{"formula": "Sr3Te2Se", "sg": "#71", "xc": "r²SCAN+rVV10", "root-mean-square displacement of selenium atoms along a at 298 K [Å]": 0.099, "rms displacement of Se along the b axis at 298 K [Å]": 0.112, "√⟨u_c²⟩ of Se at 298 K [Å]": 0.102}
{"formula": "Cu2InGaSe2Te2", "sg": "#5", "xc": "PET-OMAD-S (machine-learned potential)", "V/N [Å³ per atom]": 25}
{"formula": "V5Mn4Ga", "sg": "#123", "xc": "DFT-r2SCAN", "shear modulus μ [GPa]": 70.5, "Young's modulus E [GPa]": 170, "Poisson's ratio": 0.20, "density [g cm⁻³]": 6.62, "bulk modulus (K) [GPa]": 95.4, "universal elastic anisotropy index": 0.57}
{"formula": "(001) MgSnF4 surface", "sg": "#2", "case": "top layer Sn, then 2 F, from the bulk band edges", "xc": "DFT-HSE06", "surface ionisation energy [eV]": 6.5}
{"formula": "KLiNpCl6", "sg": "#163", "xc": "r²SCAN+rVV10", "enthalpy of formation [eV per atom]": -2.2}
{"formula": "ScNiPtAl", "sg": "#216", "xc": "DFT-r2SCAN", "ħω_p [eV]": 3.50, "root-mean-square Fermi velocity [×10⁵ m/s]": 4.55, "ρ·λ [×10⁻¹⁶ Ω m²]": 19.0}
{"formula": "cubic Cu3VS4(100)/rhombohedral RbLaO2(10-14) junction", "xc": "r²SCAN+rVV10", "smallest cross-interface atomic separation [Å]": 1.82}
{"formula": "CaNi2GeSi", "sg": "#129", "xc": "DFT-HSE06", "wavenumber of the lowest-lying optical phonon at the Brillouin zone centre (negative if imaginary) [cm⁻¹]": 87.32}
{"formula": "NiRhAsO6", "sg": "#163", "case": "for T = 300 K", "xc": "r²SCAN+U", "κ_ph ∥ a [W/mK]": 17, "κ_L,b [W/mK]": 17, "lattice thermal conductivity κ_l in the c direction [W/mK]": 9.4}
{"formula": "a-SiCaON (37.3 at.% Si, 2 at.% Ca, 29.2 at.% O and 31.6 at.% N)", "xc": "DFT-r2SCAN", "remark": "a learned potential made the glass", "low-frequency dielectric constant": 7.24}
{"formula": "Sr8Au2Zn", "sg": "#12", "xc": "DFT-r2SCAN", "Zn quadrupolar asymmetry parameter η_Q": 0.56}
{"formula": "KNb7O9", "sg": "#123", "xc": "DFT-r2SCAN", "V/N [Å³ per atom]": 13}
{"formula": "Ga7AlSe8", "sg": "#156", "xc": "HSE06+D3(BJ)", "V/N [Å³ per atom]": 24}
{"formula": "CaLaSeS", "sg": "#99", "xc": "DFT-r2SCAN", "elastic tensor component C33 [GPa]": 155.9, "elastic tensor component C44 [GPa]": 27.17, "Hill-averaged Poisson ratio": 0.255, "longitudinal wave speed c_L in a polycrystal [km s⁻¹]": 5.074, "transverse acoustic velocity v_T in polycrystalline form [km s⁻¹]": 2.908, "Debye temperature from elastic wave velocities [K]": 324.6}
{"formula": "SrSbF5", "sg": "#57", "case": "n-type conduction", "xc": "r²SCAN + spin-orbit coupling", "max. power factor/τ (T = 300 K) [×10¹⁰ W/(m K² s)]": 8.9, "max. power factor/τ (T = 600 K) [×10¹⁰ W/(m K² s)]": 23, "max. power factor/τ (T = 900 K) [×10¹⁰ W/(m K² s)]": 32}
{"formula": "C18H16CuNa2O16", "sg": "#2", "xc": "r²SCAN+rVV10", "n-type DOS effective mass [mₑ]": 9.3, "conduction band effective density of states N_c at 300 K [cm^-3]": 7.2e+20, "energy separation to the next conduction band of the same spin [eV]": 1.31, "exchange splitting between the conduction band minima of the two spin channels [eV]": 1.35, "m_h* [mₑ]": 18, "hole DOS mass m_dh [mₑ]": 6.1}